r2SCAN meta-GGA run on Cr2 Si1 V1 (#131) finished: nearest neighbours (Cr–Cr) = 2.25 Å, nearest neighbours (V–V) = 2.26 Å, nearest neighbours (Cr–Si) = 2.54 Å
r2SCAN+U run on NdIG (Nd₃Fe₅O₁₂) finished: nearest neighbours (Fe–O) = 1.88 Å, nearest neighbours (Nd–O) = 2.43 Å
r2SCAN+rVV10 run on F1 O4 Pb1 Tc1 (#12) finished: nearest neighbours (Tc–O) = 1.70 Å, nearest neighbours (Pb–F) = 2.26 Å
r2SCAN meta-GGA run on Ag14AuAl (Amm2) finished: nearest neighbours (Ag–Ag) = 2.85 Å, nearest neighbours (Ag–Al) = 2.86 Å, nearest neighbours (Au–Al) = 2.87 Å
r2SCAN+U+rVV10 run on rokühnite (FeCl₂·2H₂O) finished: nearest neighbours (O–H) = 0.98 Å, nearest neighbours (Fe–O) = 2.05 Å, nearest neighbours (H–Cl) = 2.18 Å
r2SCAN meta-GGA run on Al3 S1 Zr5 (#193) finished: nearest neighbours (Zr–S) = 2.57 Å, nearest neighbours (Zr–Al) = 2.89 Å
r2SCAN+rVV10 run on Cl8 K2 Pb1 (#12) finished: nearest neighbours (Cl–Cl) = 2.05 Å, nearest neighbours (Pb–Cl) = 2.53 Å, nearest neighbours (K–Cl) = 3.06 Å
r2SCAN meta-GGA run on C6 Fr2 Ir1 Li1 N6 (#225) finished: nearest neighbours (C–N) = 1.16 Å, nearest neighbours (Ir–C) = 2.01 Å, nearest neighbours (Li–N) = 2.20 Å, nearest neighbours (Fr–N) = 3.83 Å
r2SCAN+U run on Cu3 F12 K2 Zr1 (#5) finished: nearest neighbours (Cu–F) = 1.89 Å, nearest neighbours (Zr–F) = 2.00 Å, nearest neighbours (K–F) = 2.75 Å
r2SCAN meta-GGA run on Al1 Cu1 F6 Fr1 (#74) finished: nearest neighbours (Al–F) = 1.79 Å, nearest neighbours (Cu–F) = 1.90 Å, nearest neighbours (Fr–F) = 3.08 Å
r2SCAN meta-GGA run on EuMnNH2 (P4/mmm) finished: nearest neighbours (Mn–H) = 1.82 Å, nearest neighbours (Mn–N) = 1.92 Å, nearest neighbours (Eu–N) = 2.58 Å
r2SCAN meta-GGA run on Ga1 Ge1 Sr1 Zn2 (#44) finished: nearest neighbours (Zn–Ge) = 2.53 Å, nearest neighbours (Zn–Zn) = 2.55 Å, nearest neighbours (Zn–Ga) = 2.57 Å, nearest neighbours (Sr–Ge) = 3.27 Å
r2SCAN meta-GGA run on K2LiIrF6 (Fm-3m) finished: nearest neighbours (Ir–F) = 2.01 Å, nearest neighbours (Li–F) = 2.02 Å, nearest neighbours (K–F) = 2.85 Å
r2SCAN meta-GGA run on Ca3 N3 V1 (#63) finished: nearest neighbours (V–N) = 1.80 Å, nearest neighbours (Ca–N) = 2.43 Å
r2SCAN meta-GGA run on Si3 Y4 Zr1 (#162) finished: nearest neighbours (Y–Si) = 2.91 Å, nearest neighbours (Zr–Si) = 2.91 Å
r2SCAN meta-GGA run on Ga9 Sc2 Ti1 (#123) finished: nearest neighbours (Ga–Ga) = 2.80 Å, nearest neighbours (Ti–Ga) = 2.80 Å, nearest neighbours (Sc–Ga) = 2.86 Å
r2SCAN meta-GGA run on YZnInS3 (Cmcm) finished: nearest neighbours (Zn–S) = 2.30 Å, nearest neighbours (Y–S) = 2.74 Å, nearest neighbours (In–S) = 3.29 Å
r2SCAN+rVV10 run on Sr2CeI6 (C2/m) finished: nearest neighbours (Ce–I) = 3.26 Å, nearest neighbours (Sr–I) = 3.26 Å
r2SCAN+rVV10 run on As3 Cd4 K1 (#166) finished: nearest neighbours (Cd–As) = 2.65 Å, nearest neighbours (K–As) = 3.37 Å
r2SCAN meta-GGA run on PrSi (Pnma) finished: nearest neighbours (Si–Si) = 2.51 Å, nearest neighbours (Pr–Si) = 3.11 Å
r2SCAN+rVV10 run on Cs2 Pu3 Se6 (#12) finished: nearest neighbours (Pu–Se) = 2.88 Å, nearest neighbours (Cs–Se) = 3.62 Å
r2SCAN meta-GGA run on Hf1 Rh1 Sn1 (#216) finished: nearest neighbours (Hf–Rh) = 2.73 Å, nearest neighbours (Rh–Sn) = 2.73 Å
r2SCAN meta-GGA run on KNa2AlO3 (Pnma) finished: nearest neighbours (Al–O) = 1.75 Å, nearest neighbours (Na–O) = 2.31 Å, nearest neighbours (K–O) = 2.70 Å
r2SCAN meta-GGA run on Fe12 N5 (#162) finished: nearest neighbours (Fe–N) = 1.92 Å
r2SCAN meta-GGA run on Ba2In7Ge (P-4m2) finished: nearest neighbours (In–In) = 2.84 Å, nearest neighbours (In–Ge) = 2.89 Å, nearest neighbours (Ba–In) = 3.78 Å
r2SCAN meta-GGA run on alpha-ScO(OH) (Pnma) finished: nearest neighbours (O–H) = 0.98 Å, nearest neighbours (Sc–O) = 2.05 Å
r2SCAN meta-GGA run on MgZn2Al (P4/mmm) finished: nearest neighbours (Mg–Zn) = 2.82 Å, nearest neighbours (Zn–Al) = 2.82 Å
r2SCAN+rVV10 run on Ba1 Bi1 Pd1 (#194) finished: nearest neighbours (Pd–Bi) = 2.72 Å, nearest neighbours (Ba–Bi) = 3.64 Å, nearest neighbours (Ba–Pd) = 3.64 Å
r2SCAN meta-GGA run on Al1 La1 Ni4 (#187) finished: nearest neighbours (Ni–Ni) = 2.41 Å, nearest neighbours (Ni–Al) = 2.44 Å, nearest neighbours (La–Ni) = 2.98 Å
r2SCAN+U run on Mn2 O6 Sn1 Zr1 (#146) finished: nearest neighbours (Sn–O) = 2.04 Å, nearest neighbours (Zr–O) = 2.06 Å, nearest neighbours (Mn–O) = 2.11 Å
r2SCAN meta-GGA run on B2 Ba1 O10 U2 (#12) finished: nearest neighbours (B–O) = 1.34 Å, nearest neighbours (U–O) = 1.82 Å, nearest neighbours (Ba–O) = 2.58 Å
r2SCAN meta-GGA run on Al3 Ge2 Y2 (#12) finished: nearest neighbours (Ge–Ge) = 2.53 Å, nearest neighbours (Al–Ge) = 2.65 Å, nearest neighbours (Y–Ge) = 2.88 Å